Simulation summary

compound; space group; case; theory; result
orthorhombic ordered CrSeI0.5Br0.5; Pmmm; -; r2SCAN+rVV10; volume 24.6 Å³/atom
hexagonal B2Mn3U; P6/mmm; -; r²SCAN; formation energy -0.30 eV/atom
orthorhombic BaBiIO2; Cmcm; -; DD-r2SCANH with spin-orbit coupling; excess of the least direct gap over the band gap by DD-r2SCANH 0.20 eV
trigonal ordered Cd0.5Hg0.5Se0.5Te0.5; P3m1; -; PET-OMAD-S (machine-learned potential); "shear modulus (Hill average) 12.52 GPa; Young's modulus (Hill average) 34.30 GPa; elastic constant C11 60.43 GPa; elastic constant C12 37.65 GPa; elastic constant C13 31.32 GPa; elastic constant C33 73.82 GPa"
monoclinic AgCuF4; P21/c; 2D form, 2-layer; PBE+D3(BJ); cleavage energy 0.53 J/m2
hexagonal Li3P (trilithium phosphide); P63/mmc; -; time-dependent LDA; main peak of electron energy loss by TDDFT 14.8 eV
orthorhombic As2GeK2; Ibam; -; r2SCAN+rVV10; theoretical least direct gap 1.17 eV
rhombohedral Al2NP; R3m; -; PET-MAD-S 1.6+D3(BJ) (machine-learned potential); volume 14.7 Å³/atom